LaAu₂ intermetallic [Fd3̄m] | PBE | unit cell volume (24 atoms): 552.0 Å³ | volume per atom: 23.00 Å³
SnO2 [P42/nmc] | HSE06+D3 | unit cell volume: 66.42 Å³ | number of atoms in the cell: 6
Ta3Cr [P4/mmm] | rSCAN (remark: doubtful: a missing or small moment may come from starting with too little spin, or none) | unit cell volume (4 atoms): 65.63 Å³
MgScZn₄ intermetallic [Pmmm] | SOGGA11 | unit cell volume: 111.3 Å³ | number of atoms in the cell: 6 | volume per atom: 18.55 Å³
Li2CaSiO4 [I-42m] | r²SCAN | unit cell volume: 163.4 Å³ | number of formula units Z: 2 | volume per atom: 10.21 Å³
tin hydride SnH₄ [I4̄3m] | HSE06+D3 | unit cell volume (Z = 2): 176.9 Å³
B2 AuMg | SOGGA | unit cell volume: 34.20 Å³ | number of formula units Z: 1 | volume per atom: 17.10 Å³
magnesium tin arsenide MgSn₂As₂ [Cmc2₁] | MACE-MPA-0 (machine-learned potential) | unit cell volume (20 atoms): 513.9 Å³
cadmium tin zinc oxide Cd₃Sn₂ZnO₆ [C2] | r²SCAN | unit cell volume: 403.2 Å³ | number of atoms in the cell: 24 | volume per atom: 16.80 Å³
calcium manganese fluoride CaMnF₆ [Fm3̄m] | PET-OMat-S (machine-learned potential) | unit cell volume: 552.6 Å³ | number of atoms in the cell: 32 | volume per atom: 17.27 Å³
Fe4CoSb4 [I4/m] | PBEsol | unit cell volume (18 atoms): 309.3 Å³
Li₂ClF [P4/mmm] | PBEsol | unit cell volume (4 atoms): 50.62 Å³